First-principles data

Crystal & Space group & Method & Width of the photon-energy interval showing hyperbolic behaviour [eV] & Chroma C* & CIE 1976 lightness (L*) & red–green coordinate a* & Color coordinate b* & Minimum plasma frequency over polarization directions [eV] \\
\hline
orthorhombic Sr$_4$Pt & Cmce & r2SCAN & 0.00 & 9 & 83 & -3 & 9 & 1.80 \\
orthorhombic TiAsTe & Immm & r2SCAN & 0.00 & 4 & 75.5 & 2 & -3 & 1.18 \\
hexagonal Sc$_2$InS & P6$_3$/mmc & r2SCAN+rVV10 & 0.00 & 10 & 80 & -4 & 9 & 2.38 \\
DyHf3Ir2 & Pmc21 & r2SCAN & 0.00 & 4 & 74 & -2 & 4 & 2.24 \\
orthorhombic Cr$_3$SiB$_4$ & Pmmm & r2SCAN & 0.00 & 4 & 78 & -2 & 4 & 1.89 \\
Ta2Cr2C3 & R-3m & r2SCAN & 0.00 & 10 & 82.7 & 1 & 10 & 0.75 \\
hexagonal Hf$_5$Ge$_3$N & P6$_3$/mcm & r2SCAN & 0.00 & 3 & 74 & -2 & 1 & 2.28 \\
rhombohedral In$_2$Sb$_4$Te & R-3m & r2SCAN & 0.00 & 5 & 87 & 4 & -3 & 2.66 \\
orthorhombic Pd$_2$PtZnAl$_2$ & Pmc2$_1$ & r2SCAN & 0.00 & 29 & 80 & 8 & 28 & 7.00 \\